Cs2(HF)(HF2)Cl (Fmm2) / r2SCAN / unit cell volume: 681.6 Å³ / number of atoms in the cell: 32